Simulation summary

Li2Si2O5 (Ccc2, #37) | PBEsol, with HSE06's band energies | relative contribution of acoustic phonons to the resistivity for conduction electrons, to the nearest 5 per cent 20 % | electron transport relaxation time τe 30 fs | μe (best axis, full e–ph matrix elements) 99 cm2/V·s | magnitude of the Seebeck coefficient at an electron concentration of 10¹⁸ cm⁻³ in that model 370 μV/K | conduction-band density-of-states mass from the HSE06 band structure 0.56 m0 | n-type weighted mobility μn(md*/m0)^(3/2) 38 cm2/V·s